DFT results

When orthorhombic BaSr2WN4 (Pbca, no. 61) is calculated with DFT (r2SCAN), the dNN(W–N) is 1.87 angstrom, the dNN(Sr–N) is 2.53 angstrom and the dNN(Ba–N) is 2.73 angstrom. When CaLa2HfO6 (R3) is calculated with DFT (r2SCAN), the dNN(Hf–O) is 2.06 angstrom, the dNN(Ca–O) is 2.28 angstrom and the dNN(La–O) is 2.35 angstrom. When Ca2BiMnO6 (C2/m) is calculated with r2SCAN+U, the dNN(Mn–O) is 1.92 angstrom, the dNN(Bi–O) is 2.06 angstrom and the dNN(Ca–O) is 2.31 angstrom. We ran DFT (r2SCAN) on Pd8Cu2Ag (C2/m) and found that its dNN(Pd–Cu) is 2.64 angstrom, its Pd–Pd nearest-neighbor distance is 2.67 angstrom and its dNN(Pd–Ag) is 2.77 angstrom. We ran DFT (r2SCAN) on tetragonal RuAgSn4 (I4/mcm, no. 140) and found that its dNN(Ru–Sn) is 2.82 angstrom and its dNN(Ru–Ag) is 2.86 angstrom. When orthorhombic TlAgTeO3 (Iba2, no. 45) is calculated with r2SCAN+rVV10, the dNN(Te–O) is 1.88 angstrom, the dNN(Ag–O) is 2.31 angstrom and the dNN(Tl–O) is 2.52 angstrom. We ran DFT (r2SCAN) on tetragonal AgZnIn10S16 (P-4m2, no. 115) and found that its dNN(Zn–S) is 2.38 angstrom, its dNN(In–S) is 2.53 angstrom and its dNN(Ag–S) is 2.55 angstrom. When rhombohedral LiRh(CO3)2 (R-3, no. 148) is calculated with DFT (r2SCAN), the dNN(C–O) is 1.28 angstrom, the dNN(Rh–O) is 2.04 angstrom and the dNN(Li–O) is 2.13 angstrom. We ran r2SCAN+rVV10 on BaAg2Se2 (I41/amd) and found that its dNN(Ag–Se) is 2.49 angstrom and its dNN(Ba–Se) is 3.22 angstrom. When monoclinic Mn3FeP4 (Pm, no. 6) is calculated with DFT (r2SCAN), the dNN(Mn–P) is 2.23 angstrom and the dNN(Fe–P) is 2.24 angstrom. We ran DFT (r2SCAN) on tetragonal LaCeZn2As2O2 (P4mm, no. 99) and found that its dNN(Ce–O) is 2.35 angstrom, its dNN(La–O) is 2.39 angstrom and its dNN(Zn–As) is 2.55 angstrom. We ran DFT (r2SCAN) on monoclinic RbVO(P2O7) (P21/c, no. 14) and found that its dNN(P–O) is 1.48 angstrom, its dNN(V–O) is 1.57 angstrom and its dNN(Rb–O) is 2.83 angstrom.